DFT results

HSE06 hybrid DFT gives monoclinic Sn$_6$As$_2$Se$_3$S (space group #12) a theoretical band-gap energy of 0.00 eV.
HSE06 hybrid DFT gives a tetragonal Zr$_3$Fe(110) slab (space group #123) (4.5-Å-thick slab) a theoretical band-gap energy of 0.00 eV.
r2SCAN+rVV10 gives tetragonal BaPb$_4$Se$_5$ (space group #87) a theoretical band-gap energy of 1.39 eV.
HSE06 hybrid DFT gives monoclinic Cs$_2$Li$_2$NpS$_4$ (space group #12) a theoretical band-gap energy of 2.70 eV.